| crystal | theory | remark | total thermal conductivity at 600 K [W/m-K] |
|---|---|---|---|
| amorphous Zr70Cu30 | r2SCAN meta-GGA | a learned potential made the glass; this method failed its lab check | 9.97 |